crystal	space group	functional	remark	result
Ba2Ag2AsSb	P-6m2	LDA	doubtful: it includes the strain energy of another functional's geometry	formation energy from the elements -0.76 eV per atom
C2H8NO6P	P21/c	r2SCAN+rVV10	-	energy above the convex hull 58 meV/atom; atomisation energy per atom 4.41 eV per atom; theoretical density 1.89 g/cm³
intermetallic Pd3CuZn2	No. 65	r²SCAN	-	formation energy from the elements -0.47 eV per atom
scandium gallium germanide (Sc2GaGe2)	No. 127	r²SCAN	-	reflectivity for light of wavelength 450 nm 56 %; reflectivity for light of wavelength 550 nm 56 %; reflectivity for light of wavelength 633 nm 54 %; reflectivity for light of wavelength 650 nm 54 %